Computed values

NiGeO3(0001) (space group R-3, No. 148) (13.6 Å film) was studied in DFT (PBEsol), where its surface electron affinity (EA) equals 4.62 eV.

Within r2SCAN+U, the (10-1) surface of Ca2CrNbO6 (space group P21/c) (ending in 2 O over O, from the bulk band edges) is found to have a surface electron affinity (EA) of 2.99 eV.

Zn4O3S(001) (space group I-42m, No. 121) (terminated by half a plane of Zn over OS, from the bulk band edges) was studied in HSE06 hybrid DFT, where its surface electron affinity (EA) equals 3.93 eV.

Within HSE06 hybrid DFT, the (10-11) surface of Rb4CdBr6 (space group R-3c) (ending in Br over 2 Rb, from the bulk band edges) is found to have a surface electron affinity (EA) of 1.77 eV.

The (001) surface of K3GeO3(NH2) (space group P-1) (ending in K over K and O, from the bulk band edges) was studied in HSE06 hybrid DFT, where its surface electron affinity (EA) equals -1.13 eV.

CuZnGaSe3(010) (space group Cm, No. 8) (terminated by CuZnGaSe3 over CuZnGaSe3, from the bulk band edges) was studied in r2SCAN meta-GGA, where its surface electron affinity (EA) equals 4.45 eV.

V4Co5Sb5(110) (space group I-4, No. 82) (terminated by half a plane of Sb over Co, from the bulk band edges) was studied in HSE06 hybrid DFT, where its surface electron affinity (EA) equals 3.67 eV.

Within r2SCAN meta-GGA, the (11-20) surface of SrNiH6 (space group R-3m) (4.7 Å film) is found to have a surface electron affinity (EA) of 2.82 eV.

Within DFT (PBEsol), the (110) surface of Bi2Si2O7 (space group C2/m) (5.6 Å film) is found to have a surface electron affinity (EA) of 3.65 eV.

Within r2SCAN meta-GGA, Rb3AuPb4(100) (space group Pmmn, No. 59) (terminated by Pb over Rb3AuPb2, from the bulk band edges) is found to have a surface electron affinity (EA) of 2.75 eV.

A nanosheet of PbZnO2 (space group P4mm, No. 99) (2 layers) was studied in r2SCAN+rVV10 (remark: doubtful), where its surface electron affinity (EA) equals 3.86 eV.

La2Ni2O5(101) (space group P42/m, No. 84) (8.3 Å film) was studied in r2SCAN+rVV10, where its surface electron affinity (EA) equals 3.55 eV.

Sr2Pt(OH)8(100) (space group P21/c, No. 14) (terminated by H over O, H and O, from the bulk band edges) was studied in r2SCAN meta-GGA, where its surface electron affinity (EA) equals 2.13 eV.

Within HSE06 hybrid DFT, K4CdCl6(10-11) (space group R-3c, No. 167) (terminated by K over Cl, from the bulk band edges) is found to have a surface electron affinity (EA) of 1.69 eV.

Within r2SCAN meta-GGA, the (101) surface of La3Gd5O12 (space group I212121) (ending in O over GdO, La2O2, GdO, O and LaO2, from the bulk band edges) is found to have a surface electron affinity (EA) of 0.59 eV.

Within r2SCAN+rVV10, CH3NH3AsO2·H2O(101) (space group P21, No. 4) (terminated by half a plane of H over 2 H, N (out of HN) and C, from the bulk band edges) is found to have a surface electron affinity (EA) of 0.48 eV.

Within HSE06 hybrid DFT, ZnF2(001) (space group Pbcn, No. 60) (terminated by F over Zn, from the bulk band edges) is found to have a surface electron affinity (EA) of 3.94 eV.

In3Ga2As4Sb(11-20) (space group R3m, No. 160) (8.5 Å film) was studied in DFT (PBEsol), where its surface electron affinity (EA) equals 3.96 eV.

Within r2SCAN meta-GGA, Sr8RhSi2O14(20-1) (space group C2, No. 5) (terminated by O over SiO, from the bulk band edges) is found to have a surface electron affinity (EA) of 4.08 eV.

Within HSE06 hybrid DFT, the (001) surface of LaP5 (space group P21/m) (ending in La over 2 P, from the bulk band edges) is found to have a surface electron affinity (EA) of 3.10 eV.

Within HSE06 hybrid DFT, Y3ZrO6(21-31) (space group R-3, No. 148) (terminated by O over 2 O, from the bulk band edges) is found to have a surface electron affinity (EA) of 2.39 eV.

Li4OBr2(100) (space group I4/mmm, No. 139) (3.9 Å film) was studied in HSE06 hybrid DFT, where its surface electron affinity (EA) equals 1.57 eV.

SrIrTeO6(0001) (space group P312, No. 149) (terminated by half a plane of IrTe over 3 O, from the bulk band edges) was studied in HSE06 hybrid DFT, where its surface electron affinity (EA) equals 4.38 eV.

KLi2F3(100) (space group I4/mmm, No. 139) (5.6 Å film) was studied in HSE06 hybrid DFT, where its surface electron affinity (EA) equals 0.83 eV.

The (001) surface of Lu2TiO5 (space group Cmcm) (10.3 Å film) was studied in r2SCAN+D3(BJ)-ATM, where its surface electron affinity (EA) equals 1.21 eV.

SmTiO3Cl(001) (space group C2/m, No. 12) (terminated by Cl over Sm, from the bulk band edges) was studied in HSE06 hybrid DFT (remark: 4f levels left out), where its surface electron affinity (EA) equals 3.32 eV.

The (111) surface of Be3N2 (space group Ia-3) (ending in 3 Be over 3 Be and 6 Be, from the bulk band edges) was studied in HSE06 hybrid DFT, where its surface electron affinity (EA) equals 0.60 eV.

Within r2SCAN+rVV10, ThTe2I2(110) (space group C2/m, No. 12) (terminated by I over Te, from the bulk band edges) is found to have a surface electron affinity (EA) of 5.06 eV.

Within HSE06 hybrid DFT, wurtz-stannite Ag2CdSiS4(010) (terminated by Ag2S2 over SiS, from the bulk band edges) is found to have a surface electron affinity (EA) of 3.89 eV.

In the lab, ZrO2 (phase not stated) shows a surface electron affinity of 2.07 eV. Within DFT-LDA, anatase-type ZrO2(110) (space group I41/amd, No. 141) (7.1 Å film) is found to have a surface electron affinity (EA) of 3.09 eV.

The (114) surface of PbZr3O8 (space group I-42m) (ending in half a plane of O over 2 O (out of 3 O) and PbZr, from the bulk band edges) was studied in r2SCAN meta-GGA, where its surface electron affinity (EA) equals 5.22 eV.

Within DFT-LDA, a nanosheet of SnPt2Se6 (space group P-31m, No. 162) (2 layers) is found to have a surface electron affinity (EA) of 4.67 eV.